Calculated properties

[a photodiode's simulation (drift-diffusion, with HSE06's gap and AMSET on r²SCAN's bands)] LaPtI in P213, wavelength: 530, thickness: 600, diameter: 10, bias: 0.5, gap: HSE06, bands: semilocal (remark: for evenly absorbed light, since the calculation absorbs none): bandwidth (BW) as a photodiode = 1.88 GHz, saturation current density J_sat = 1040.1 A/cm²